First-principles data

1. Rh2Nb6Ti (C2/m): DFT-r2SCAN principal component of the electric field gradient at the titanium site 0.34 ×10²¹ V/m², quadrupole asymmetry parameter for titanium 0.77, modulus of the titanium nuclear quadrupole coupling e²Qq/h 2.04 MHz, highest NQR transition frequency for Ti 0.410 MHz, principal component of the electric field gradient at the rhodium site 7.30 ×10²¹ V/m², quadrupole asymmetry parameter for rhodium 0.07
2. Ni4ErP2 (P42/mnm): DFT-r2SCAN principal component of the electric field gradient at the nickel site -1.54 ×10²¹ V/m², quadrupole asymmetry parameter for nickel 0.26, modulus of the nickel nuclear quadrupole coupling e²Qq/h 6.05 MHz, highest NQR transition frequency for Ni 3.06 MHz, principal component of the electric field gradient at the phosphorus site 2.21 ×10²¹ V/m², quadrupole asymmetry parameter for phosphorus 0.66
3. GaZnEr (P63/mmc): DFT-r2SCAN principal component of the electric field gradient at the zinc site 7.08 ×10²¹ V/m², quadrupole asymmetry parameter for zinc 0.00, modulus of the zinc nuclear quadrupole coupling e²Qq/h 20.9 MHz, highest NQR transition frequency for Zn 6.26 MHz, principal component of the electric field gradient at the gallium site 4.47 ×10²¹ V/m², quadrupole asymmetry parameter for gallium 0.00
4. Ta3Ti2Ge3 (P63/mcm): DFT-r2SCAN principal component of the electric field gradient at the titanium site -2.70 ×10²¹ V/m², quadrupole asymmetry parameter for titanium 0.00, modulus of the titanium nuclear quadrupole coupling e²Qq/h 16.1 MHz, highest NQR transition frequency for Ti 3.46 MHz, principal component of the electric field gradient at the tantalum site 3.73 ×10²¹ V/m², quadrupole asymmetry parameter for tantalum 0.45
5. NaTl3VCl6 (R-3m): r2SCAN+U+rVV10 principal component of the electric field gradient at the vanadium site -0.187 ×10²¹ V/m², quadrupole asymmetry parameter for vanadium 0.00, modulus of the vanadium nuclear quadrupole coupling e²Qq/h 0.235 MHz, highest NQR transition frequency for V 0.050 MHz, principal component of the electric field gradient at the chlorine site 2.69 ×10²¹ V/m², quadrupole asymmetry parameter for chlorine 0.33
6. Ba4PdRe2O12 (C2/m): DFT-r2SCAN principal component of the electric field gradient at the rhenium site -22.4 ×10²¹ V/m², quadrupole asymmetry parameter for rhenium 0.04, modulus of the rhenium nuclear quadrupole coupling e²Qq/h 1053 MHz, highest NQR transition frequency for Re 316 MHz
7. alpha-technetium trichloride: r2SCAN+rVV10 principal component of the electric field gradient at the technetium site 7.18 ×10²¹ V/m², quadrupole asymmetry parameter for technetium 0.76, modulus of the technetium nuclear quadrupole coupling e²Qq/h 22.4 MHz, highest NQR transition frequency for Tc 3.55 MHz
8. Pd2Te3 (R-3c): r2SCAN+rVV10 principal component of the electric field gradient at the palladium site 0.44 ×10²¹ V/m², quadrupole asymmetry parameter for palladium 0.00, modulus of the palladium nuclear quadrupole coupling e²Qq/h 7.08 MHz, highest NQR transition frequency for Pd 2.12 MHz, principal component of the electric field gradient at the tellurium site -28.1 ×10²¹ V/m², quadrupole asymmetry parameter for tellurium 0.11